DFT results

r2SCAN+rVV10 predicts that O₆P₄S (P2₁/c) has an energy separation ΔE to the next valence band of 0.00 eV. r2SCAN+rVV10 gives C₆H₈CdCl₂N₂ (P2₁/m) an energy separation ΔE to the next valence band of 0.19 eV. r²SCAN predicts that CsNaO₄Se (P6₃) has an energy separation ΔE to the next valence band of 0.00 eV. r2SCAN+rVV10 predicts that C₁₀H₉BrO₃ (P2₁) has an energy separation ΔE to the next valence band of 0.00 eV.